Calculations on intermetallic Sc<sub>3</sub>Rh<sub>5</sub> (space group Cmmm, orthorhombic) with r²SCAN yield a bare intraband plasma frequency ħω_p of 4.31 eV, a minimum Drude plasma frequency over polarization directions of 3.90 eV, a lowest-energy plasmon of 10.18 eV, a Q<sub>LSP</sub> (−ε′/ε″) at 633 nm of 0.08, a total solar absorptance of an opaque surface of 39 % and a visible light transmission (VLT) through a 10 nm film of 26 %.